When Bi3ScS6 (space group R-3) is calculated with derived from AMSET without the carriers' screening of phonons (r²SCAN's bands fitted to HSE06's, with spin-orbit coupling), and from the phonons' Boltzmann equation (r²SCAN), the maximum p-type thermoelectric figure of merit at 900 K (κL scaled from 300 K) is 0.533.